DFT results

Cd4SSe3 (Cm) was studied in MACE-MPA-0 (machine-learned potential) (remark: without LO-TO splitting), where its highest Γ-point phonon frequency equals 234 1/cm. Within DFT (r2SCAN), EuC2 (I4/mmm) is found to have an elastic stiffness constant C11 of 112 GPa, an elastic stiffness constant C12 of 37.9 GPa, an elastic stiffness constant C13 of -3.8 GPa, an elastic stiffness constant C33 of 248 GPa, an elastic stiffness constant C44 of 7.9 GPa and an elastic stiffness constant C66 of 56.6 GPa. ordered Ta0.5Nb0.5Mo (Fm-3m) was studied in DFT (r2SCAN) (remark: metallic, and in good metals electrons carry most of the heat), where its electronic thermal conductivity LσT at room temperature (Wiedemann–Franz) equals 160 W/m-K, its Pugh's ratio B/G equals 2.98, its longitudinal acoustic velocity equals 5.41 km/s, its transverse elastic wave velocity v_t equals 2.60 km/s, its mean sound velocity v_m equals 2.93 km/s, its θ_D equals 341 K and its κ_min equals 0.91 W/m-K. Bi2AlCs2 (Pnma) was studied in r²SCAN+rVV10, where its density equals 5.29 g/cc, its decomposition energy (negative if stable) equals 10 meV per atom and its atomisation energy per atom equals 2.53 eV per atom. InCuSc (F-43m) was studied in DFT (r2SCAN), where its ΔH_f equals -0.34 eV per atom. Within DFT (r2SCAN), AlVB4 (P6/mmm) is found to have a logarithmic derivative of the magnetic moment with respect to volume of 5.38 and a bulk modulus (K) of 218 GPa. Within r²SCAN+rVV10, the (0001) facet of Ba5As3 (P63/mcm) (outermost layer a half layer of Ba, subsurface Ba3As3, from the bulk band edges) is found to have a surface ionization potential (IP) of 2.17 eV. Within DFT (r2SCAN), Al2Ca6Sb (Immm) is found to have an electronic density of states at the Fermi level N(E_F) of 0.64 per eV per atom. Within r²SCAN+U, CaNi4O6 (Cmcm) is found to have an elastic stiffness constant C44 of 74.6 GPa, an elastic stiffness constant C55 of 74.2 GPa and an elastic stiffness constant C66 of 31.0 GPa. Within DFT (r2SCAN), Hg2OCl (C2/c) is found to have an rms atomic displacement of mercury per Cartesian direction at 298 K of 0.123 angstrom, an rms atomic displacement of oxygen per Cartesian direction at 298 K of 0.112 angstrom and an rms atomic displacement of chlorine per Cartesian direction at 298 K of 0.142 angstrom. Na2SrSe2 (P-3m1) was studied in DFT-PBEsol, where its mean atomic volume equals 27.2 Å³ per atom. The (110) facet of SnRuSc2 (P4/mmm) (9.1 Å film) was studied in HSE03 (remark: doubtful: it includes the strain energy of another functional's geometry), where its surface formation energy equals 1.47 J/m2. Within DFT (r2SCAN), Hf5Co4Pd (P4/mmm) is found to have a bulk modulus B of 152 GPa. Within hybrid DFT (HSE06), K2FeAs2O8 (P-3) is found to have a computed smallest direct gap of 1.67 eV. Within DFT-PBEsol, WHf2N3 (I4/mmm) is found to have a resistivity–mean free path product in the basal plane of 4.974 10⁻¹⁶ Ω m², a ρ_0 × λ (∥ c) of 21.58 10⁻¹⁶ Ω m², a ν_H of 0.328, a longitudinal sound speed in the polycrystalline material of 5.551 km/s, an isotropic aggregate V_S of 2.808 km/s and a Debye temperature from elastic constants of 422.1 K. GeRuTe (P21/c) was studied in r²SCAN + spin-orbit coupling, where its valence-band spin splitting Δ_v equals 0.00 meV, its valence-band spin-splitting coefficient α equals 0.00 eV Å, its spin splitting of the conduction band equals 0.00 meV and its spin-splitting parameter α of the conduction band equals 0.00 eV Å.